{"compound": "tetragonal La5Te", "space_group": "P4/mmm", "method": "PET-OMat-S (machine-learned potential)", "remark": "without LO-TO splitting", "highest-frequency Γ mode without LO–TO splitting [1/cm]": 119}
{"compound": "La2Pd4ZnAl3", "space_group": "P-4m2", "method": "r²SCAN", "interband part of Im ε(ω) at a photon energy of 0.5 eV": 94, "interband part of Im ε(ω) at a photon energy of 0.75 eV": 55, "interband part of Im ε(ω) at a photon energy of 1 eV": 35, "interband part of Im ε(ω) at a photon energy of 1.25 eV": 25, "interband part of Im ε(ω) at a photon energy of 1.5 eV": 16, "interband part of Im ε(ω) at a photon energy of 2 eV": 12}
{"compound": "tetragonal Cu4Zn4Ga", "space_group": "I4/mmm", "method": "r²SCAN", "formation energy per atom [eV/atom]": -0.1}
{"compound": "hexagonal YNi2Sn", "space_group": "P63/mmc", "method": "r²SCAN", "mean Y Bader volume [Å^3]": 14.9, "mean Ni Bader volume [Å^3]": 16.7, "mean Sn Bader volume [Å^3]": 22.1}
{"compound": "orthorhombic RaSiN2", "space_group": "Cmce", "method": "r²SCAN", "elastic shear modulus [GPa]": 41, "tensile modulus [GPa]": 108}
{"compound": "hexagonal Ta2Fe3Ge", "space_group": "P63/mmc", "method": "r²SCAN", "calculated band-gap energy [eV]": 0.0}
{"compound": "hexagonal La2O3", "space_group": "P-3m1", "system": "interstitial O", "method": "HSE06", "double donor level (+1/+2) above Ev [eV]": 0.33, "double donor level (+1/+2) below Ec [eV]": 4.95, "donor level (0/+1) above Ev [eV]": 0.54, "donor ionization energy (0/+1) [eV]": 4.73, "transition level (−2/0) above Ev [eV]": 2.27, "transition level (−2/0) below Ec [eV]": 3.01}
{"compound": "rhombohedral Sc3MgCu4", "space_group": "R-3m", "method": "r²SCAN", "formation energy per atom [eV/atom]": -0.2}
{"compound": "RbKCrS3", "space_group": "C2/c", "method": "r²SCAN+rVV10", "Cr magnetic moment [Bohr magnetons]": 2.01}
{"compound": "orthorhombic Ca6GaAl2", "space_group": "Immm", "method": "r²SCAN", "magnetisation μ0M [T]": 0.039, "spin polarization ratio at the Fermi level [%]": 32}
{"compound": "Rb2Cd2(SO4)3", "space_group": "P213", "method": "r²SCAN shifted to the HSE06 gap", "direct absorption edge (α = 10 μm⁻¹) [eV]": 7.59, "coefficient of direct absorption for 589 nm light [per μm]": 0.00, "ideal solar conversion efficiency of a 0.5 micron thick PV cell without phonon-assisted absorption [%]": 0.0}
{"compound": "NiSi", "space_group": "C2/m", "system": "on the lattice of NiGe", "method": "HSE06", "calculated band-gap energy [eV]": 0.0, "observed": "unstrained NiSi (Pnma): band gap 0 eV (metallic, no gap)"}
{"compound": "rhombohedral La8As3PSe4", "space_group": "R-3m", "method": "r²SCAN+rVV10", "La 5d projected DOS at the Fermi level (states/eV per La atom)": 0.62, "La 4f projected DOS at the Fermi level (states/eV per La atom)": 0.11, "As 4s projected DOS at the Fermi level (states/eV per As atom)": 0.001, "As 4p projected DOS at the Fermi level (states/eV per As atom)": 0.072, "P 3p projected DOS at the Fermi level (states/eV per P atom)": 0.060, "Se 4p projected DOS at the Fermi level (states/eV per Se atom)": 0.062}
{"compound": "orthorhombic Sc4S3", "space_group": "Cmmm", "method": "r²SCAN", "electrical resistivity of a square nanowire 8 nm wide at 300 K (r2SCAN, with any SOC correction) [uOhm cm]": 57.1, "electron transport relaxation time τtr at 300 K (Drude model, r2SCAN, incl. any SOC correction) [fs]": 12.2, "r2SCAN Ziman electron-phonon resistivity at 77 K, SOC-corrected where applicable [uOhm cm]": 5.72, "r²SCAN intraband plasma frequency with spin-orbit coupling correction, if any [eV]": 2.92, "phonon-limited (1/ρ)(dρ/dT) at T = 300 K [% per K]": 0.382, "ratio of worst-direction to best-direction resistivity in r2SCAN, after any SOC correction": 1.86}
{"compound": "tetragonal BeCdSi2As4", "space_group": "I-4", "method": "r²SCAN", "phonon free energy Fph(50 K) [meV/atom]": 44, "phonon free energy Fph(100 K) [meV/atom]": 41, "phonon free energy Fph(200 K) [meV/atom]": 27, "phonon free energy Fph(298 K) [meV/atom]": 2, "phonon free energy Fph(600 K) [meV/atom]": -112, "phonon free energy Fph(1000 K) [meV/atom]": -322}
{"compound": "zinc orthosilicate phase II", "method": "r²SCAN+rVV10", "volumetric mass density [g/cm^3]": 4.70, "energy relative to the most stable decomposition products [meV/atom]": -19, "atomization energy per atom [eV/atom]": 5.05, "observed": "Zn2SiO4 (willemite, R-3): density 4 g/cm³ (specific gravity)"}
{"compound": "tetragonal Mg5CuZn4", "space_group": "P4/mmm", "system": "O(i)^0, simulation box of 40 atoms", "method": "r²SCAN", "max. displacement of host atoms [Å]": 0.442}
{"compound": "monoclinic Ca4Cu3AuGa2", "space_group": "Cm", "method": "PET-MAD-S 1.6 (machine-learned potential)", "volume per atom [Å³/atom]": 21}
{"compound": "tetragonal Nb3Au", "space_group": "P4/mmm", "system": "Cd(Au), site fraction 1/8", "method": "r²SCAN", "a-axis lattice constant [Å]": 3.384, "lattice parameter c [Å]": 6.253, "mean dopant-site bond length (CN = 14) [Å]": 3.073, "volumetric strain based on volume per atom [%]": 0.457}
{"compound": "CaGeN2", "space_group": "Pna21", "method": "r²SCAN shifted to the HSE06 gap", "refractive index in the long-wavelength limit": 2.18, "high-frequency dielectric constant": 4.77, "n at 589 nm": 2.25, "long-wavelength Δn": 0.063, "birefringence at 589 nm": 0.064, "Abbe number (νd)": 26}
{"compound": "MoN", "space_group": "Pnma", "system": "-2.4% uniaxial strain along [001]", "method": "PBEsol+DMFT", "max. long-lived d moment (PM state) [Bohr magnetons]": 0.080, "max. instantaneous d moment [Bohr magnetons]": 1.653, "quasiparticle mass renormalization": 1.120}
{"compound": "trigonal Na2Li2OsO6", "space_group": "P-31m", "method": "r²SCAN", "formation energy per atom [eV/atom]": -1.6}
{"compound": "orthorhombic Sr4Bi2S", "space_group": "Cmce", "system": "p-type carriers", "method": "r²SCAN + SOC", "remark": "The undoped crystal's own electrons and holes change the coefficient by 10 μV/K or more up to 10¹⁸ per cm³ at 900 K, and the second set's often at heavier doping and lower temperature too. Those values hang on the gap, and on giving electrons and holes the same relaxation time. r2SCAN usually makes a gap too narrow. HSE06 gives these bands a gap of 0.62 eV", "thermopower at 600 K for a doping level of 1e+18 cm⁻³ [uV/K]": 504, "thermopower at 600 K for a doping level of 1e+19 cm⁻³ [uV/K]": 316, "thermopower at 600 K for a doping level of 1e+20 cm⁻³ [uV/K]": 163, "thermopower at 600 K for a doping level of 1e+21 cm⁻³ [uV/K]": 57}
{"compound": "tetragonal MgNiAs", "space_group": "P4/nmm", "method": "r²SCAN", "interband part of Im ε(ω) at a photon energy of 3 eV": 9.6, "interband part of Im ε(ω) at a photon energy of 5 eV": 7.5}